Calculated properties

Be1 Ga3 Zr6 (Amm2, #38)
functional: r2SCAN
cell volume V (Z = 2): 386.8 Å³

Ni2CuAl (P4/mmm)
functional: HSE06
cell volume V: 45.20 Å³
number of formula units Z: 1

CaZrSe3 (P21/m)
functional: r2SCAN
cell volume V: 1616 Å³
number of formula units Z: 12

Al1 Br6 Ti1 (R$\bar{3}$, #148)
functional: PET-OMat-S (machine-learned potential)
cell volume V (hexagonal axes, Z = 3): 646.0 Å³

C$_{34}$H$_{24}$Se$_2$ (C2/c, #15)
functional: HSE06+D3(BJ)
cell volume V (240 atoms): 2375 Å³

ordered YIn$_{0.5}$Ga$_{0.5}$Se$_3$ (P$\bar{6}$m2, #187)
functional: PBEsol
cell volume V (10 atoms): 269.4 Å³
volume per atom: 26.94 Å³

Ag3 F6 In1 (P2$_1$/c, #14)
functional: r2SCAN
cell volume V: 296.0 Å³
number of formula units Z: 2

Al1 Ga3 In2 N6 (Cm, #8)
functional: MACE-MPA-0+D3(BJ) (machine-learned potential)
cell volume V (Z = 2): 300.3 Å³